Computed values

With DFT-PBEsol, we obtain for orthorhombic iron disulfide a unit cell volume (6 atoms) of 78.07 Å³ and a volume per atom of 13.01 Å³.

Calculations on Ba₃Mg₂Cu₂P₄ in P3̄m1 with DFT-PBEsol yield a conventional cell volume of 256.3 Å³ and a number of atoms in the cell of 11.

With SevenNet-0 (machine-learned potential), we obtain for LiAgNb₂N₃F₃ in C2 a cell volume (Z = 2) of 276.9 Å³.

Calculations on WSiC₂ in P6₃mc with DFT-PBEsol yield a cell volume V (Z = 2) of 92.38 Å³.

Calculations on Ag₂La₂MgTe₅ in R3m with r2SCAN+rVV10 yield a conventional cell volume (hexagonal axes, 30 atoms) of 1010 Å³ and a volume per atom of 33.65 Å³.

With PET-OMAD-S (machine-learned potential), we obtain for SrZn₂Cu₃ in P6/mmm a unit cell volume (6 atoms) of 97.62 Å³.

Calculations on L10 NiPd in P4/mmm with DFT-PBE yield a unit cell volume (Z = 1) of 26.47 Å³ and a volume per atom of 13.24 Å³.

Calculations on D022 VPt₃ with r2SCAN0 yield a cell volume V (8 atoms) of 118.8 Å³ and a volume per atom of 14.85 Å³.